Mn3Ni4Al [I4/mmm] / r2SCAN / magnitude of e²qQ/h at the Al site: 1.08 MHz / highest-frequency Al NQR line: 0.323 MHz
Y3Ir2Ga9 [Immm] / r2SCAN / mean atoms-in-molecules (AIM) basin volume for Y: 15.4 Å^3 / mean atoms-in-molecules (AIM) basin volume for Ir: 22.5 Å^3 / mean atoms-in-molecules (AIM) basin volume for Ga: 17.3 Å^3
K₄Er₃ScO₈ [R3̄m], Er-site vacancy / r²SCAN with HSE06 band edges / emission linewidth at 300 K for electron capture by the -2 charge state: 0.63 eV
double perovskite Ca₂LuTaO₆ / r2SCAN / ΔHf: -3.48 eV/atom
CaYAgSe3 [Cmcm] / r2SCAN / atomic volume: 24.6 A^3/atom
V₄O₇F₅ [P1], at 600 K / r²SCAN+U / κL: 2.2 W/(m·K) / lattice thermal conductivity without isotope scattering: 2.2 W/(m·K) / κ_lat (grain size 100 nm): 2.2 W/(m·K) / phonon thermal diffusivity: 0.73 mm²/s / volumetric specific heat at constant volume: 3.06 MJ/(m³ K) / mode-heat-capacity-weighted average anharmonic linewidth as a percentage of frequency: 5.9
Ga₂AlSb₃ [I4̄m2], negative charge carriers (e⁻) / HSE06 with spin–orbit coupling / max. power factor/τ (T = 300 K): 19 ×10¹⁰ W/(m K² s) / max. power factor/τ (T = 600 K): 43 ×10¹⁰ W/(m K² s) / max. power factor/τ (T = 900 K): 84 ×10¹⁰ W/(m K² s)
Na4AgCu3F12 [Im-3] / r²SCAN+U / occupation n_4d per Ag atom: 9.9 / band center ε_4d − EF of occupied Ag states: -0.96 eV / occupation n_3d per Cu atom: 9.0 / band center ε_3d − EF of occupied Cu states: -3.16 eV / occupation n_2p per F atom: 5.7 / band center ε_2p − EF of occupied F states: -2.61 eV